- PoSe (P4/mmm, #123): WC unit cell volume 59.55 Å³, number of formula units Z 1, volume per atom 29.77 Å³
- NaCl-type RbCl: r2SCAN unit cell volume (Z = 4) 287.7 Å³, volume per atom 35.96 Å³